DFT results

Ga₅N₂As₃ [#119]
functional: PET-OMat-S (machine-learned potential)
min. optical phonon freq. at Γ (imag. as negative): 55.79 cm⁻¹

Zn₃V₄(PO₄)₆(001) surface [#2], top layer O, then V, O and P, from the bulk band edges
functional: r2SCAN+U
surface EA: 4.26 eV

K6Br5Cl [C2/m]
functional: r2SCAN+rVV10 shifted to the HSE06 gap
energy at which direct absorption first reaches 1 per micrometre: 5.77 eV
calculated absorption threshold measured from the band-gap energy: 0.01 eV
energy at which direct absorption first reaches 10 per micrometre: 6.55 eV
linear absorption coefficient (direct transitions, 589 nm): 0.00 per μm
maximum theoretical PV efficiency for a 0.5-micrometer-thick absorber (direct absorption only): 0.0 %

ditantalum boride (101) deposited on YMg(100)
functional: r2SCAN+rVV10
W_sep: 3.54 J m⁻²
shortest interatomic distance across the interface: 2.52 Å
work function difference (Ta₂B minus YMg): 0.64 eV

Au₂ZnGeS₄ [#121]
functional: DFT-HSE06
CBM effective mass: 0.12 m0

LiPtGa₂ [#225]
functional: DFT-r2SCAN
λ_dip (reflectance): 500 nm
dip reflectance: 40 %

wurtzite AlN [P63mc], Ca on Al's site next to Zn on Al's site
functional: DFT-HSE06
remark: another spin is within 0.1 eV
net magnetic moment of the defect with charge +1: 1 μ_B

bixbyite yttria
functional: LC-ωPBE+SOC
calculated smallest valence-to-conduction band gap at the same k-point: 10.99 eV
lab value: band gap 5.6 eV (approximate value)